Calculated properties

* ScOBr (Cmcm): r2SCAN+D4 conventional cell volume (12 atoms) 257.0 Å³
* full-Heusler LiPd2Ge: MS2 conventional cell volume (Z = 4) 214.4 Å³
* lanthanum lutetium oxide La3LuO6 (Cm): MACE-MPA-0 (machine-learned potential) conventional cell volume (Z = 2) 316.4 Å³
* strontium lead selenide SrPbSe2 (R-3m): r2SCAN+rVV10 conventional cell volume (hexagonal axes) 358.3 Å³, number of atoms in the cell 12